Calculated properties

Crystal; Space group; Method; Remark; Result
WNi2Pd6; C2/m; r2SCAN; -; total magnetic moment per formula unit 0.00 μB
V4MnRu5; P4/mmm; r2SCAN; -; net magnetic moment 6.06 μB per formula unit
CaCo4Sn6; I-42m; r2SCAN; -; total spin moment 0.00 μB/formula unit
Sr2FeAuS4; P4_2/mmc; r2SCAN; -; net moment per formula unit 0.00 μB
NiFe; R-3m; PBEsol; -; total magnetization per formula unit 3.17 Bohr magnetons
monoclinic FePO4; P21/c; r2SCAN+U; -; total magnetic moment per formula unit 0.00 μB
LiScTe2; R-3m; r2SCAN+rVV10; -; magnetic moment 0.00 μB/formula unit
NaLiSiF6; P312; r2SCANh; -; magnetic moment 0.00 μB per formula unit
ZrTaZn6; P4/mmm; r2SCAN; -; net magnetic moment 0.00 μB per formula unit
TiAsTe; Immm; r2SCAN+rVV10; -; magnetic moment per formula unit 0.00 μB
Pb2MgF6; I4/mmm; HSE06; -; total magnetic moment 0.00 μB per formula unit
CsBaScBr6; P2_1; r2SCAN+rVV10; -; total magnetization per formula unit 0.00 Bohr magnetons
MgSiO2(TeO3); Pbcn; r2SCAN+rVV10; -; total spin moment per formula unit 0.00 μB
Ca4V2O9; P2_1/c; r2SCAN+U; -; total magnetic moment per formula unit 0.00 μB
Na3CrI6; P-31c; r2SCAN; another spin order may be lower; net magnetic moment 3.0 μB per formula unit
GdZnAsO; P4/nmm; N12; other calculations of this phase find no net moment; net moment per formula unit 7.0 μB